Simulation summary

Crystal, Space group, Theory, Remark, Result
hollandite KCr4O8, -, r2SCAN meta-GGA, -, total spin moment 9.00 μB/formula unit
Ti2B2C, R-3m, DFT (PBEsol), -, total magnetic moment per formula unit 0.00 μB
MnRuSi2, P21, DFT (PBEsol), other calculations of this phase find no net moment, magnetic moment 0.87 μB/formula unit
Sr2LaO3, P63/mmc, r2SCAN meta-GGA, -, net magnetic moment 0.00 μB/formula unit
HfNbCr, Imma, r2SCAN meta-GGA, -, total spin moment 0.00 μB per formula unit
SrNiSn4, Cmcm, r2SCAN+rVV10, -, magnetic moment per formula unit 0.00 μB
CaSnN2, Pna21, r2SCAN meta-GGA, -, total magnetic moment 0.00 μB per formula unit
AgZn2Ga, P-6m2, r2SCAN+rVV10, -, net moment per formula unit 0.00 μB
Na5CuO2Te, P4/mmm, r2SCAN meta-GGA, -, net magnetic moment 0.00 μB per formula unit
KLiSiF6, P63mc, r2SCAN meta-GGA, -, total magnetic moment 0.00 μB per formula unit
InGaO3 II, -, vdW-DF-cx, -, total magnetic moment 0.00 μB per formula unit
HfCoIn, Cmcm, r2SCAN meta-GGA, -, total spin moment per formula unit 0.00 μB